A (20-1)-oriented surface of monoclinic Ti2Sc2O7 (C2/c, monoclinic) was studied in DFT (r2SCAN), where its surface energy equals 1.0 J/m2.
Within DFT (r2SCAN), orthorhombic PuAsOSe2 (Pccm, orthorhombic) is found to have a states at Fermi level with spin-orbit coupling of 0.52 per eV per atom.
Within SevenNet-l3i5 (machine-learned potential), hexagonal AlZnMg2 (P6_3/mmc, hexagonal) is found to have a formation energy of 0.0 eV/atom.
HfCoCu (Cmcm) was studied in DFT (r2SCAN), where its wavelength (dip in reflectance) equals 610 nm and its reflectance (dip in reflectance) equals 56 %.
monoclinic AlPd6Fe3 (P2_1/m, monoclinic) was studied in DFT (r2SCAN), where its mean Bader charge (Fe) equals 0.66 e, its mean Bader charge (Pd) equals -0.63 e and its mean Bader charge (Al) equals 1.82 e.
Within r2SCAN+U, rhombohedral Sr6ScCrB6O18 (R-3, rhombohedral) (at 600 K) is found to have a lattice thermal conductivity (a) of 1.4 W/(m K), a lattice thermal conductivity (b) of 1.4 W/(m K) and a lattice thermal conductivity (c) of 1.9 W/(m K).
orthorhombic PdSr3Ba (Cmmm, orthorhombic) was studied in r2SCAN+rVV10, where its field gradient Vzz (Ba) equals 3.65 ×10²¹ V/m², its field gradient's asymmetry (Ba) equals 0.91, its quadrupole coupling size (Ba) equals 20.8 MHz and its highest NQR line (Ba) equals 11.8 MHz.
Cu3Au-type Rh3Hf was studied in rev-vdW-DF2, where its net magnetic moment equals 0.0 μB/atom.
Within PET-OMAD-S (machine-learned potential), orthorhombic AuTa4 (Fmmm, orthorhombic) (-2% biaxial strain in the (010) plane) is found to have a lowest optical phonon at the zone centre (negative if imaginary) of 28.72 cm⁻¹.
triclinic SnHf3Sr4O12 (P-1, triclinic) was studied in DFT (r2SCAN), where its volume equals 14 Å³/atom.
Within hybrid DFT (HSE06), monoclinic SiC3H9Cl (P2_1/m, monoclinic) is found to have a calculated band gap of 7.3 eV.
orthorhombic InK2RbSb2 (Ibam, orthorhombic) was studied in r2SCAN+rVV10, where its mean Bader basin volume (Rb) equals 33.4 Å³, its mean Bader basin volume (K) equals 26.5 Å³, its mean Bader basin volume (In) equals 25.8 Å³ and its mean Bader basin volume (Sb) equals 62.6 Å³.
tetragonal Sn2Ni2CaO7 (I4/mmm, tetragonal) was studied in rigid-ion Morse (force field) (remark: not the ground state), where its volume equals 12 Å³/atom.
Within DFT (r2SCAN), the (0001) surface of Sr4Nb2O9 (P63/m) (ending in half a plane of Sr over 3 O) is found to have an outer atoms move out from slab middle (Sr) of -0.29 Å.
Within DFT (r2SCAN), YCuTe2 (P3m1) (temperature: 300) is found to have a lattice thermal conductivity along c at 300 K by the Boltzmann equation in r2SCAN of 3.10 W/(m K).
tetragonal NiHf4As (P4/mcc, tetragonal) was studied in DFT-PBEsol, where its formation energy equals -0.6 eV/atom.
Within DFT (r2SCAN), TiCr2 (Fd-3m) (at 600 K) (remark: metallic, and in good metals electrons carry most of the heat; by r2SCAN, their part is 52 W/(m K) at 300 K; the lattice part leaves out scattering by electrons, so may be too high) is found to have a lattice thermal conductivity of 54 W/(m K), an isotopically pure lattice thermal conductivity of 62 W/(m K), a lattice thermal conductivity in 100 nm grains of 35 W/(m K), a lattice thermal diffusivity of 18 mm²/s, an isochoric heat capacity of 3.04 MJ/(m³ K) and a heat capacity weighted anharmonic linewidth percent of frequency of 0.21.
Rb2HgBr3Cl (Immm) was studied in r2SCAN+rVV10 shifted to the HSE06 gap, where its calculated onset above band gap equals 1.05 eV, its onset of direct absorption at 10 per μm equals 3.46 eV, its direct absorption at 589 nm equals 0.00 per μm and its efficiency of an ideal solar cell 0.5 μm thick by direct absorption equals 2.2 %.
(B,Ta)Ox-inserted amorphous SiO2/HfO2 (inserted cations: 50% B, 50% Ta) was studied in DFT (r2SCAN) (remark: a learned potential made the glass), where its threshold shift equals -0.271 V, its added thickness equals 2.79 Å and its energy per cation from its crystalline oxide equals 0.187 eV.
Rb2NbNiS4 (Fddd) was studied in r2SCAN+rVV10 shifted to the HSE06 gap, where its calculated onset above band gap equals 0.01 eV, its onset of direct absorption at 10 per μm equals 2.73 eV, its direct absorption at 589 nm equals 0.00 per μm and its efficiency of an ideal solar cell 0.5 μm thick by direct absorption equals 5.0 %.
monoclinic Ti2MnTe4 (C2/m, monoclinic) was studied in DFT (r2SCAN), where its magnetisation equals 0.19 T and its spin polarisation at Fermi level equals -55 %.
PbMg3TeSSe2 (Cm) was studied in DFT (r2SCAN), where its density equals 4.268 g/cm³, its mean distance to the nearest neighbour equals 2.595 Å, its lattice constant a equals 8.426 Å, its lattice constant b equals 8.855 Å, its lattice constant c equals 6.285 Å and its β of the conventional cell equals 97.28 °.
rhombohedral Ni3Mn2Ge (R-3m, rhombohedral) was studied in DFT (r2SCAN), where its colour CIELAB (L*) equals 80, its colour CIELAB (a*) equals -1, its colour CIELAB (b*) equals 3 and its colour CIELAB (C*) equals 3.
Within r2SCAN with HSE06 band edges, a Cl dopant on an O site (Cl_{O}) in cubic bismuth platinate (Fd-3m, cubic) (site 48f at 0.42 0.12 0.12) (remark: further charges may be stable) is found to have an emission width at 300 K (hole capture at charge 0) of 0.35 eV.